Simulation summary

When amorphous Zr68P18Cu14 is calculated with DFT-r2SCAN (remark: a learned potential made the glass), the Kubo-Greenwood resistivity at 300 K is 179 μΩ cm.